Simulation summary

r²SCAN gives VMoTiN3 [Imm2] a unit cell volume of 113.6 Å³, a number of atoms in the cell of 12 and a volume per atom of 9.463 Å³.
PBE predicts that Eu3Al2F12 [P-3] has a unit cell volume (17 atoms) of 258.1 Å³.
r²SCAN predicts that FePt2Mn [Cmmm] has a unit cell volume of 116.2 Å³ and a number of atoms in the cell of 8.
r2SCAN+rVV10 predicts that LiSb3O7 [Pc] has a unit cell volume (22 atoms) of 255.0 Å³ and a volume per atom of 11.59 Å³.
PBEsol predicts that IrNb8 [I4/mmm] has a unit cell volume of 306.7 Å³ and a number of formula units Z of 2.
r2SCAN+rVV10 predicts that C20H22AuF6N2O6Sb [P-1] has a unit cell volume of 597.4 Å³ and a number of formula units Z of 1.
r2SCAN+D4 predicts that β-Se2Br2 has a unit cell volume of 521.6 Å³ and a number of formula units Z of 4.
r²SCAN predicts that Sn3SiO8 [Immm] has a unit cell volume of 263.2 Å³ and a number of atoms in the cell of 24.
r²SCAN gives RbLi2YCl6 [R-3] a unit cell volume (hexagonal axes) of 879.8 Å³ and a number of formula units Z of 3.
optPBE-vdW gives In4AuCoLa12 [P-62m] a unit cell volume (Z = 1) of 572.6 Å³ and a volume per atom of 31.81 Å³.
r2SCANh predicts that Li2SO4·H2O [P21] has a unit cell volume of 203.2 Å³ and a number of atoms in the cell of 20.
PBEsol gives RbInBr6 [P1] a unit cell volume (Z = 1) of 312.5 Å³.